When the 6H-SiC (0001)/Rh3Te2 interface is calculated with r²SCAN with HSE06 band edges (remark: this method failed its lab check), the Schottky barrier Φ_n is 1.37 eV and the Schottky barrier Φ_p is 1.54 eV. We ran r2SCAN on MgPdF6 (P-31c, #163) and found that its formation energy per atom is -2.35 eV per atom. We ran HISS on La4Al4SeS (C2/m, #12) and found that its electronic DOS in a window of about ±0.4 eV centered on the Fermi energy is 0.297 states/eV per atom, its isotropic shear modulus μ (Hill approximation) is 50.79 GPa, its VRH Young's modulus is 122.8 GPa, its highest Γ-point phonon frequency of the simulation cell is 419.4 cm⁻¹, its formation energy referenced to the R-3m phases of La2Al2Se and La2Al2S is 2.436 meV/atom and its isotropic Poisson ratio (VRH) is 0.209. When SrMgSb2 (Pnma, #62) is calculated with HSE06, the theoretical band-gap energy is 0.00 eV. When Zn2Ni3SbO8 (R-3m, #166) is calculated with HSE06, the max abs(m) in Ni atomic spheres is 1.53 μB. When Rb3Ba2PaS6 (C2/m) is calculated with r²SCAN+rVV10 shifted to the HSE06 gap, the optical absorption edge at 1 μm⁻¹ (direct transitions only) is 3.62 eV, the theoretical absorption onset energy minus bandgap is 0.26 eV, the optical absorption edge at 10 μm⁻¹ (direct transitions only) is 3.68 eV, the direct contribution to the absorption coefficient at 589 nm is 0.00 per μm and the theoretical maximum power conversion efficiency of a 0.5 μm thick solar cell from direct absorption is 1.0 %. We ran r²SCAN+U on Ba2BiFeO5 (Cmc21, #36) and found that its principal EFG component V_zz at the Bi site is -60.2 ×10²¹ V/m², its η of the EFG at Bi is 0.18, its Bi quadrupolar coupling magnitude is 615 MHz, its position of the highest-frequency peak in the bismuth NQR spectrum is 102 MHz, its principal EFG component V_zz at the Fe site is 7.34 ×10²¹ V/m² and its η of the EFG at Fe is 0.63. We ran r²SCAN+rVV10 on Zr6MoTe2 (P-62m, #189) and found that its formation energy per atom is -0.50 eV per atom. We ran r²SCAN+U on BiCrSnO6 (P42nm, #102) and found that its magnetization M is 0.00 Bohr magnetons per atom. When LaIr2Ga5 (Immm, #71) is calculated with r2SCAN, the width of the hyperbolic region is 0.00 eV and the mean ε2 over 800–2500 nm (interband only, no Drude term) is 31. We ran r²SCAN+rVV10 shifted to the HSE06 gap on Rb4GeSiS6 (Cm, #8) and found that its optical absorption edge at 1 μm⁻¹ (direct transitions only) is 3.91 eV, its theoretical absorption onset energy minus bandgap is 0.39 eV, its optical absorption edge at 10 μm⁻¹ (direct transitions only) is 4.79 eV, its direct contribution to the absorption coefficient at 589 nm is 0.00 per μm and its theoretical maximum power conversion efficiency of a 0.5 μm thick solar cell from direct absorption is 0.2 %. When Mg2NiO4 (Imma) (at 300 K) is calculated with r²SCAN+U, the κ_L is 31 W/m-K, the lattice thermal conductivity without isotope scattering is 32 W/m-K, the lattice thermal conductivity κ_L for 100 nm grains is 16 W/m-K, the thermal diffusivity of the lattice is 11 mm²/s, the constant-volume volumetric heat capacity ρc_v is 2.90 MJ/(m³ K) and the heat-capacity-weighted anharmonic linewidth (% of frequency) is 0.66.